Simulation summary

Task: estimate the hybrid DFT (HSE06) result for orthorhombic yttrium tungstate.
Answer: high-frequency relative permittivity 2.56, index of refraction (n) 1.60, optical birefringence 0.018, below-gap reflectance 0.053 and optical polarizability 29.3 Å³ per formula unit

Q: What does r2SCAN with HSE06 band edges give for La on Ca's site in Ca5Si2N6 [C2/m] (site 4g at 0 0.19 0) (remark: further charges may be stable)?
A: The number of unpaired electrons per defect of charge +1 is 0.00 and the number of unpaired electrons per defect of charge 0 is 1.